MS0 gives Mg2HfTiO6 [#146] a unit-cell volume (hexagonal axes) of 323.6 Å³, a number of formula units Z of 3 and a volume per atom of 10.79 Å³.
r2SCANh predicts that Cu6Cd6Al6GeS17 [#8] has a unit-cell volume (72 atoms) of 1489 Å³.
r²SCAN predicts that G-phase Sc6Ni16Si7 has a unit-cell volume of 1464 Å³ and a number of atoms in the cell of 116.
r²SCAN predicts that Sc3Rh2In3 [#189] has a unit-cell volume (Z = 1) of 157.6 Å³.
r2SCAN+rVV10 predicts that NaF2 [#11] has a unit-cell volume (12 atoms) of 154.8 Å³ and a volume per atom of 12.90 Å³.
PBE predicts that BaPd2PSb [#99] has a unit-cell volume of 119.3 Å³ and a number of formula units Z of 1.
r2SCAN+rVV10 gives CsMgI3 [#194] a unit-cell volume (10 atoms) of 400.6 Å³.
HSE06+D3(BJ) gives BiSbSe2Te [#8] a unit-cell volume of 559.0 Å³, a number of formula units Z of 4 and a volume per atom of 27.95 Å³.
r²SCAN gives Y4GeS4 [#12] a unit-cell volume (Z = 2) of 455.0 Å³.
revTPSS gives ScZrRuCu [#216] a unit-cell volume (16 atoms) of 267.3 Å³.
PET-OMat-S (machine-learned potential) predicts that Ti8Fe3Ni [#89] has a unit-cell volume of 179.8 Å³ and a number of formula units Z of 1.
r2SCAN+rVV10 predicts that NiFBr [#11] has a unit-cell volume of 107.9 Å³ and a number of formula units Z of 2.
MACE-MPA-0 (machine-learned potential) predicts that Al3PAs2 [#119] has a unit-cell volume of 269.2 Å³ and a number of formula units Z of 2.
r²SCAN gives Pd2CuAl [Cmmm] a unit-cell volume of 109.0 Å³ and a number of formula units Z of 2.
r2SCAN+rVV10 gives LuGa3O6 [#14] a unit-cell volume of 825.6 Å³, a number of formula units Z of 8 and a volume per atom of 10.32 Å³.
PET-OMat-S (machine-learned potential) gives WTiO4 [Cmmm] (remark: doubtful: it relaxed to a cell whose proportions differ from the given one's by over 8%) a unit-cell volume (Z = 2) of 138.4 Å³.
rev-vdW-DF2 predicts that ScGe2SbTe5 [#156] has a unit-cell volume of 262.5 Å³ and a number of atoms in the cell of 9.
MACE-MPA-0 (machine-learned potential) gives Sc3TlO [#221] a unit-cell volume of 89.95 Å³ and a number of formula units Z of 1.
PBEsol gives CdHg2 [#191] a unit-cell volume of 68.48 Å³ and a number of atoms in the cell of 3.
LDA predicts that CdTeSe2 [#12] has a unit-cell volume of 197.9 Å³, a number of atoms in the cell of 8 and a volume per atom of 24.73 Å³.
r²SCAN predicts that NiSbS [P21/c] has a unit-cell volume of 216.8 Å³ and a number of formula units Z of 4.
PBEsol gives InGa3P2As2 [#156] a unit-cell volume of 181.1 Å³ and a number of formula units Z of 1.
PBEsol gives PtAg3 [#166] a unit-cell volume (hexagonal axes) of 192.5 Å³, a number of atoms in the cell of 12 and a volume per atom of 16.04 Å³.
r²SCAN gives ThPdSn [#216] a unit-cell volume (12 atoms) of 311.5 Å³.